Calculated properties

## CaK2H3F (Immm)
DFT-r2SCAN results
energy separation between the two highest valence bands: 0.35 eV

## CaSrBa2Sb2O (Immm)
r2SCAN+rVV10 results
energy separation between the two highest valence bands: 0.18 eV

## C12H21ClO3Sn2 (P-1)
r2SCAN+rVV10 results
energy separation between the two highest valence bands: 0.03 eV

## YPb2TlCl8 (P2/m)
r2SCAN+rVV10 results
energy separation between the two highest valence bands: 0.37 eV

## AlFe4VSi2 (R-3m)
DFT-r2SCAN results
energy separation between the two highest valence bands: 0.00 eV

## Na2CdGe2S6 (Cc)
DFT-r2SCAN results
energy separation between the two highest valence bands: 0.01 eV

## Pd3K2Te4 (Fmmm)
r2SCAN+rVV10 results
energy separation between the two highest valence bands: 0.65 eV

## potassium tetrachlorogallate (Pnma)
r2SCAN+rVV10 results
energy separation between the two highest valence bands: 0.00 eV

## AgPb(BF4)F2 (P1)
r2SCAN+rVV10 results
energy separation between the two highest valence bands: 0.58 eV

## C8H15F3N4O4 (P21)
r2SCAN+rVV10 results
energy separation between the two highest valence bands: 0.00 eV

## AgBrCl2 (R-3m)
r2SCAN+rVV10 results
energy separation between the two highest valence bands: 0.00 eV

## SrTi2O5 (Cmcm)
DFT-r2SCAN results
energy separation between the two highest valence bands: 0.41 eV